Simulation summary

r2SCAN+rVV10 run on rhombohedral Na3PaPu3Te8 in R-3m finished: mean atoms-in-molecules (AIM) charge on Na = 0.85 e, mean atoms-in-molecules (AIM) charge on Pa = 1.92 e, mean atoms-in-molecules (AIM) charge on Pu = 1.61 e, mean atoms-in-molecules (AIM) charge on Te = -1.16 e
r2SCAN+rVV10 run on monoclinic KAgTiTe3 in P2_1/m finished: mean atoms-in-molecules (AIM) charge on K = 0.79 e, mean atoms-in-molecules (AIM) charge on Ag = 0.03 e, mean atoms-in-molecules (AIM) charge on Ti = 1.54 e, mean atoms-in-molecules (AIM) charge on Te = -0.79 e
r2SCAN+rVV10 run on triclinic C9H7IN2O in P-1 finished: mean atoms-in-molecules (AIM) charge on C = 0.30 e, mean atoms-in-molecules (AIM) charge on H = 0.14 e, mean atoms-in-molecules (AIM) charge on O = -1.24 e, mean atoms-in-molecules (AIM) charge on N = -1.30 e, mean atoms-in-molecules (AIM) charge on I = 0.12 e
r2SCAN+rVV10 run on monoclinic Ru2TeSe3 in Pm finished: mean atoms-in-molecules (AIM) charge on Ru = 0.34 e, mean atoms-in-molecules (AIM) charge on Te = 0.12 e, mean atoms-in-molecules (AIM) charge on Se = -0.27 e
r2SCAN+rVV10 run on triclinic PoSe in P1 finished: mean atoms-in-molecules (AIM) charge on Po = 0.38 e, mean atoms-in-molecules (AIM) charge on Se = -0.38 e
r2SCAN run on Gd2RuO6 in C2/c finished: mean atoms-in-molecules (AIM) charge on Gd = 2.20 e, mean atoms-in-molecules (AIM) charge on Ru = 2.21 e, mean atoms-in-molecules (AIM) charge on O = -1.10 e
r2SCAN run on monoclinic Lu3BiO3 in C2/m finished: mean atoms-in-molecules (AIM) charge on Lu = 2.02 e, mean atoms-in-molecules (AIM) charge on Bi = -1.67 e, mean atoms-in-molecules (AIM) charge on O = -1.47 e
r2SCAN run on MoRhCu in Imm2 finished: mean atoms-in-molecules (AIM) charge on Mo = 0.73 e, mean atoms-in-molecules (AIM) charge on Rh = -0.61 e, mean atoms-in-molecules (AIM) charge on Cu = -0.11 e